Simulation summary

Q: What does DFT (r2SCAN) give for Hf(AsO4)F [#12]?
A: The ΔE_hull is 0.0 meV/atom, the atomization energy per atom is 5.70 eV/atom, the density is 6.24 g/cm^3 and the ΔE_f with SOC is -2.626 eV/atom.

Task: estimate the DFT (r2SCAN) result for Ba7BrClF12 [#174].
Answer: ΔE_hull 3 meV/atom, atomization energy per atom 5.30 eV/atom and density 5.23 g/cm^3

Task: estimate the r²SCAN+rVV10 result for MgSb2Te4 [#12].
Answer: ΔE_hull 52 meV/atom, atomization energy per atom 2.82 eV/atom, density 5.80 g/cm^3 and ΔE_f with SOC -0.324 eV/atom

Task: estimate the r²SCAN+rVV10 result for Tl3RuBr7 [#1].
Answer: ΔE_hull 48 meV/atom, atomization energy per atom 2.87 eV/atom, density 6.42 g/cm^3 and ΔE_f with SOC -0.632 eV/atom